DFT results

Sr3MgZn3 (Imm2), spin-orbit: if heavy by r2SCAN meta-GGA → phonon contribution to the resistivity at T = 300 K along the best-conducting axis 32.66 μΩ cm, resistivity anisotropy ρ_max/ρ_min 2.79, ρ_ph(77 K) from Ziman's formula (r2SCAN, with any SOC correction) 10.35 μΩ cm, relative increase in electron-phonon resistivity with temperature at 300 K in r²SCAN (spin-orbit correction included, if any) 0.343 % per K, electron Drude lifetime τ_D at T = 300 K from r2SCAN, with spin–orbit correction if any 7.0 fs, unscreened free-carrier plasma energy (r2SCAN meta-GGA, any SOC correction included) 3.82 eV
Ti3ZnN (Cmcm, no. 63) by r2SCAN meta-GGA → phonon contribution to the resistivity at T = 300 K along the best-conducting axis 23.82 μΩ cm
Ca2RuGe2 (C2/m, no. 12) by r2SCAN meta-GGA → phonon contribution to the resistivity at T = 300 K along the best-conducting axis 40.61 μΩ cm